Computed values

r²SCAN predicts that RbK2RuO4 (I-4) has an energy above the convex hull of 79 meV atom⁻¹, a cohesive energy of the solid of 3.91 eV/atom and a mass per unit volume of 3.36 g/cm³.
r²SCAN gives Cs2NaNbF6 (Fm-3m) an energy above the convex hull of 17 meV atom⁻¹, a cohesive energy of the solid of 4.49 eV/atom and a mass per unit volume of 4.70 g/cm³.
r²SCAN gives YPuO2Te (I4mm) an energy above the convex hull of 4 meV atom⁻¹, a cohesive energy of the solid of 6.14 eV/atom, a mass per unit volume of 8.24 g/cm³ and a SOC-corrected formation energy of -3.069 eV/atom.
r2SCAN+U+rVV10 predicts that FeH2Cl2 (Cccm) has an energy above the convex hull of 59 meV atom⁻¹ and a mass per unit volume of 2.26 g/cm³.